DFT results

Task: estimate the r2SCAN+rVV10 with HSE06 band edges result for interstitial Na in NaPrTe2 [Fd-3m] (remark: 4f levels left out).
Answer: (+1/0) donor level above the valence band 1.60 eV and (+1/0) donor level below the conduction band 0.02 eV

Q: What does r2SCAN with HSE06 band edges give for an oxygen vacancy in rhombohedral dysprosium oxide fluoride (remark: further charges may be stable; 4f levels left out)?
A: The (−1/−2) double acceptor level above the valence band is 6.16 eV and the (−1/−2) double acceptor level below the conduction band is 0.51 eV.

Task: estimate the hybrid DFT (HSE06) result for indium substituting for tin in Nb2NiRuSn2 [I-42d].
Answer: (0/−1) acceptor level above the valence band 0.00 eV and (0/−1) acceptor level below the conduction band 0.57 eV

Task: estimate the DD-RSH-CAM result for lithium substituting for zinc in cubic spinel zinc indate (remark: further charges may be stable).
Answer: (0/−1) acceptor level above the valence band 1.45 eV and (0/−1) acceptor level below the conduction band 2.73 eV

Task: estimate the hybrid DFT (HSE06) result for an indium vacancy in chalcopyrite silver indium ditelluride (remark: further charges may be stable).
Answer: (−1/−3) transition level above the valence band 0.79 eV and (−1/−3) transition level below the conduction band 0.20 eV

Task: estimate the DD-RSH-CAM result for Ni on Te's site in TeO3 [R-3c].
Answer: (+3/+2) triple donor level above the valence band 1.11 eV, (+3/+2) triple donor level below the conduction band 2.96 eV, (+2/−1) transition level above the valence band 2.50 eV, (+2/−1) transition level below the conduction band 1.57 eV, (−3/−4) transition level above the valence band 3.71 eV and (−3/−4) transition level below the conduction band 0.35 eV

Q: What does r2SCAN with HSE06 band edges give for Br on Se's site in LiTbSe2 [R-3m] (remark: further charges may be stable; 4f levels left out)?
A: The (+1/0) donor level above the valence band is 2.29 eV and the (+1/0) donor level below the conduction band is 0.02 eV.

Q: What does PBE0 give for La on Hf's site next to La on Zr's site in HfZrO4 [Pc] (an ordered alloy) (remark: the host may rearrange around La_Hf–La_Zr(+1))?
A: The (+1/0) donor level above the valence band is 1.02 eV.

Task: estimate the hybrid DFT (HSE06) result for a sulfur-on-oxygen antisite defect in Y4Si2O7S3 [I41/amd] (at (0, 0.25, 0.15) on a 8e lattice site).
Answer: (0/−2) transition level above the valence band 3.42 eV and (0/−2) transition level below the conduction band 0.12 eV

Task: estimate the DD-RSH-CAM result for S on O's site in Cd2P6O17 [P21/c] (site 4e at 0.45 0.64 0.58) (remark: By its imaginary polar vibration the perfect crystal would distort at 0 K, and these numbers are for the undistorted form).
Answer: (+2/0) transition level above the valence band 3.23 eV and (+2/0) transition level below the conduction band 6.33 eV

Task: estimate the hybrid DFT (HSE06) result for carbon substituting for gallium in RuGa3 [P42/mnm] (4c position, (x, y, z) = (0, 0.5, 0)) (remark: further charges may be stable).
Answer: (+1/0) donor level above the valence band 0.80 eV and (+1/0) donor level below the conduction band 0.00 eV

Task: estimate the hybrid DFT (HSE06) result for nitrogen substituting for oxygen in Mg2SiO4 (dimagnesium silicate) [Fd-3m].
Answer: (+1/0) donor level above the valence band 1.88 eV, (+1/0) donor level below the conduction band 5.10 eV, (0/−1) acceptor level above the valence band 3.36 eV and (0/−1) acceptor level below the conduction band 3.62 eV

Task: estimate the r2SCAN+rVV10 with HSE06 band edges result for nitrogen substituting for oxygen in O'-form phosphoric anhydride (4c position, (x, y, z) = (0.23, 0.25, 0.01)) (remark: further charges may be stable).
Answer: (0/−1) acceptor level above the valence band 2.30 eV and (0/−1) acceptor level below the conduction band 5.13 eV

Task: estimate the DD-RSH-CAM result for an oxygen vacancy in scheelite-type barium molybdate(VI) [I41/a].
Answer: (+2/0) transition level above the valence band 4.71 eV, (+2/0) transition level below the conduction band 2.74 eV, (0/−1) acceptor level above the valence band 6.68 eV and (0/−1) acceptor level below the conduction band 0.76 eV

Q: What does DD-RSH-CAM give for Pm on Cu's site in BaCuSeF [P4/nmm] (remark: 4f levels left out)?
A: The (+2/+1) double donor level above the valence band is 2.13 eV, the (+2/+1) double donor level below the conduction band is 1.29 eV, the (−1/−2) double acceptor level above the valence band is 3.10 eV and the (−1/−2) double acceptor level below the conduction band is 0.32 eV.

Task: estimate the hybrid DFT (HSE06) result for arsenic substituting for sulfur in SrS2 (strontium disulfide) [I4/mcm].
Answer: (0/−1) acceptor level above the valence band 0.80 eV and (0/−1) acceptor level below the conduction band 1.55 eV